Task: estimate the r2SCAN meta-GGA result for La3Ni4Al2 in C2/m.
Answer: electrons per atom (filled shells, Al 3p) 2.3 and band centre from the Fermi level (filled shells, Al 3p) -2.47 eV

Task: estimate the r2SCAN meta-GGA result for Hf4VRu5 in P4/mmm.
Answer: electrons per atom (filled shells, Hf 5d) 2.9, band centre from the Fermi level (filled shells, Hf 5d) -3.17 eV, electrons per atom (filled shells, V 3d) 3.7, band centre from the Fermi level (filled shells, V 3d) -2.42 eV, electrons per atom (filled shells, Ru 4d) 7.4 and band centre from the Fermi level (filled shells, Ru 4d) -2.99 eV